Calculated properties

Within HSE06 hybrid DFT, monoclinic Ba<sub>4</sub>Si<sub>4</sub>C<sub>3</sub> in P2<sub>1</sub>, no. 4 is found to have a theoretical smallest valence-to-conduction band separation at the same k-point of 1.43 eV.
β-MnS in F-43m, no. 216 was studied in r2SCAN meta-GGA, where its one-dimensional rms displacement of Mn atoms at 0 K equals 0.052 Å and its one-dimensional rms displacement of S atoms at 0 K equals 0.055 Å.